| Crystal | Symmetry | Method | Slope of the CB edge energy vs. temperature at T = 300 K in a fixed cell [meV/K] | Zero-point renormalization of the conduction band minimum at fixed lattice parameters [meV] | CB edge energy shift ΔEc at 300 K excluding lattice expansion [meV] |
|---|---|---|---|---|---|
| rhombohedral BaSiO3 | R-3m | r2SCAN | -0.43 | -257 | -322 |